DFT results

formula  symmetry  functional  result
tetragonal AgBaS2  P4/mmm  r2SCAN+rVV10  mean Ag Bader volume 22.4 Å^3; mean Ba Bader volume 25.8 Å^3; mean S Bader volume 27.3 Å^3
monoclinic Zn2Au4Ba3  C2/m  r²SCAN  mean Ba Bader volume 27.3 Å^3; mean Au Bader volume 32.0 Å^3; mean Zn Bader volume 21.2 Å^3
C20H40CoN4O12  P-1  r2SCAN+rVV10  mean N Bader volume 11.6 Å^3; mean H Bader volume 5.4 Å^3; mean Co Bader volume 9.1 Å^3; mean C Bader volume 8.8 Å^3; mean O Bader volume 17.1 Å^3
tetragonal Rh2LaGeSb  P4/nmm  r²SCAN  mean La Bader volume 21.5 Å^3; mean Rh Bader volume 20.3 Å^3; mean Ge Bader volume 16.5 Å^3; mean Sb Bader volume 22.2 Å^3
MgPd2F8  C2/m  r²SCAN  mean Mg Bader volume 4.6 Å^3; mean Pd Bader volume 12.4 Å^3; mean F Bader volume 13.3 Å^3
tetragonal AlNi6Si  P4/mmm  r²SCAN  mean Ni Bader volume 11.6 Å^3; mean Al Bader volume 5.1 Å^3; mean Si Bader volume 10.8 Å^3
Ba3Sc2O5I2  I4/mmm  r2SCAN+rVV10  mean Ba Bader volume 23.7 Å^3; mean Sc Bader volume 9.1 Å^3; mean O Bader volume 14.7 Å^3; mean I Bader volume 45.2 Å^3
tetragonal TiZr3Ba4O12  P4/mmm  r²SCAN  mean Ba Bader volume 22.0 Å^3; mean Zr Bader volume 9.8 Å^3; mean Ti Bader volume 7.2 Å^3; mean O Bader volume 13.6 Å^3
Ca2Rh3Al9  C2/c  r²SCAN  mean Ca Bader volume 13.1 Å^3; mean Rh Bader volume 35.0 Å^3; mean Al Bader volume 11.7 Å^3
cubic AlAu4  P2_13  r²SCAN  mean Au Bader volume 19.7 Å^3; mean Al Bader volume 6.3 Å^3
monoclinic C11H12O4  Cc  r2SCAN+rVV10  mean C Bader volume 8.7 Å^3; mean H Bader volume 5.8 Å^3; mean O Bader volume 14.4 Å^3
Y3CuAl3Ge2  P-62m  r²SCAN  mean Y Bader volume 15.9 Å^3; mean Cu Bader volume 22.1 Å^3; mean Al Bader volume 15.8 Å^3; mean Ge Bader volume 29.7 Å^3